BaGd2O4 (space group Pnma) was studied in PBE+U, where its volume of the unit cell equals 462.3 Å³ and its number of atoms in the cell equals 28.

Within MACE-MPA-0 (machine-learned potential), V2MoO8 (space group #35) is found to have a cell volume V of 311.0 Å³ and a number of atoms in the cell of 22.

Within r²SCAN, P2TeO7 (space group #9) is found to have a unit cell volume (40 atoms) of 541.2 Å³ and a volume per atom of 13.53 Å³.

SnSb4Se8 (space group #216) was studied in r²SCAN+rVV10, where its cell volume V equals 1595 Å³ and its number of atoms in the cell equals 52.

scheelite-type SrZnF4 was studied in r²SCAN, where its volume of the unit cell (24 atoms) equals 345.1 Å³.

ordered Mg0.5Zn0.5O (space group #51) was studied in r²SCAN, where its volume of the conventional unit cell (16 atoms) equals 152.1 Å³ and its volume per atom equals 9.506 Å³.

wurtzite InSb (space group P63mc) was studied in PET-MAD-S 1.6 (machine-learned potential), where its conventional cell volume (Z = 2) equals 139.9 Å³ and its volume per atom equals 34.97 Å³.

Within PET-OMat-S (machine-learned potential), In4Al3Sb4As3 (space group #44) is found to have a cell volume (28 atoms) of 861.6 Å³.

Within PBEsol, HfTiSe4 (space group #166) is found to have a unit cell volume (hexagonal axes) of 358.4 Å³ and a number of formula units Z of 3.

Bi2Te5 (space group #12) was studied in rVV10, where its unit-cell volume (Z = 2) equals 527.2 Å³ and its volume per atom equals 37.66 Å³.

Within PET-OMat-S (machine-learned potential), PrNiB2 (space group Amm2) is found to have a unit cell volume of 120.0 Å³ and a number of formula units Z of 2.

ordered Ta0.5Nb0.5As (space group #44) was studied in vdW-DF2, where its unit cell volume equals 153.1 Å³ and its number of atoms in the cell equals 8.